Calculated properties

Q: What does DFT-r2SCAN give for KRbMg₂Bi₂ (P4mm)?
A: The density is 4.699 g/cm³, the mean distance to the nearest neighbour is 3.235 Å, the lattice constant a is 4.932 Å, the lattice constant c is 8.588 Å and the mean distance from the Rb site to its 9 nearest neighbours is 3.833 Å.

Task: estimate the r2SCAN+rVV10 result for Ca2GeS4 (Pnma).
Answer: electron density of states mass 2.2 m_e, effective density of conduction states at 300 K 8.3e+19 per cm³, distance to the next conduction band 0.00 eV, hole mass 2.0 m_e, hole density of states mass 4.7 m_e and effective density of valence states at 300 K 2.6e+20 per cm³

Q: What does DFT-HSE06 give for PZT 50/50 (Cm) (-1.5% biaxial strain in the (010) plane)?
A: The lowest optical phonon at the zone centre (negative if imaginary) is 29.70 cm⁻¹.

Q: What does DFT-r2SCAN give for NdRh3Si2 (Imma)?
A: The permittivity at 633 nm (ε1) is 2.4 and the permittivity at 633 nm (ε2) is 24.